Calculated properties

compound & space group & case & method & remark & result \\
\hline
C2 Cr2 N3 Zr3 & I4mm, no. 107 & - & DFT-LDA & - & magnetic moment 0.51 μB per atom \\
B2 Cr2 Rh1 & Immm, no. 71 & - & r2SCAN meta-GGA & - & normalized volume derivative of the magnetic moment, (V/M)(dM/dV) 1.84; incompressibility K 179 GPa \\
F1 O3 Se1 Y1 & P2$_{1}$/m, no. 11 & - & GW (G0W0@r²SCAN) & - & computed band gap 7.02 eV \\
SrCrO4 & I41/a & N on O's site & HSE06 hybrid DFT & further charges may be stable & transition level ε(+2/+3) measured from the VBM 1.40 eV; transition level ε(+2/+3) measured down from the CBM 2.45 eV; transition level ε(+1/+2) measured from the VBM 2.04 eV; transition level ε(+1/+2) measured down from the CBM 1.81 eV; transition level ε(-1/+1) measured from the VBM 2.24 eV; transition level ε(-1/+1) measured down from the CBM 1.61 eV \\
B3 Li1 N6 Th2 & C2/c, no. 15 & - & GGA-PBEsol & - & computed band gap 1.85 eV \\
Y4GaTe2Se & P2/m & - & r²SCAN+rVV10 & - & bulk elastic modulus 66 GPa \\
B2 Fe1 Ti2 & Cmmm, no. 65 & - & r2SCAN meta-GGA & - & principal EFG component V$_{zz}$ at the Ti site -1.12 ×10²¹ V/m²; asymmetry parameter η of the Ti EFG tensor 0.33; unsigned quadrupole coupling constant (QCC) of Ti 6.70 MHz; maximum titanium nuclear quadrupole resonance (NQR) frequency 1.42 MHz; principal EFG component V$_{zz}$ at the Fe site -3.20 ×10²¹ V/m²; asymmetry parameter η of the Fe EFG tensor 0.55 \\
Ti2Ta2C3 & C2/m & spin-orbit: if heavy & Eliashberg theory (on r²SCAN's linear response, with PBEsol's spin-orbit correction) & - & superconducting T$_{c}$ within the isotropic approximation to Eliashberg theory 0.0 K; anisotropic Eliashberg T$_{c}$ (r2SCAN, with any spin-orbit correction) 0.0 K; λ 0.22; logarithmic moment ω$_{log}$ of the Eliashberg spectral function at the r2SCAN level, after any spin-orbit correction 28.9 meV; r2SCAN electronic specific heat coefficient γ, including any spin-orbit correction 4.40 mJ/(mol K²); r2SCAN λ⟨ω²⟩ with spin-orbit correction where applied 458 meV² \\
Mg3TeO6 & R-3 & - & r2SCAN meta-GGA & - & mean atomic volume 11.0 Å³ per atom \\
K1 O6 Sb1 Te1 (0001) surface & P$\bar{6}$c2, no. 188 & - & r²SCAN+rVV10 & - & specific surface energy 0.44 J m⁻² \\
PbGeSi4N8 & I-4 & +3% shear strain between [100] and [001] & HSE06 hybrid DFT & - & electron band mass 0.43 mₑ \\
Ba3 Fe3 N5 & P$\bar{1}$, no. 2 & - & r2SCAN meta-GGA & - & largest sphere-integrated spin magnetic moment 2.75 Bohr magnetons \\